When Sc6InBi (P4/mmm) is calculated with r2SCAN, the states at the Fermi level is 0.68 per eV per atom.
We ran LDA on cubic potassium manganese trifluoride and found that its energy of formation is -2.60 eV/atom.
When orthorhombic Ga2 Nb1 Ta3 (Amm2, no. 38) is calculated with PET-OMAD-S (machine-learned potential), the bulk modulus is 170 GPa.
When pseudowollastonite-type strontium germanate (C2/c, no. 15) is calculated with a photodiode's simulation (drift-diffusion, with HSE06's gap and AMSET on r2SCAN's bands), the bandwidth-efficiency product is 0.00 GHz and the quantum efficiency at 266 nm is 0.00 %.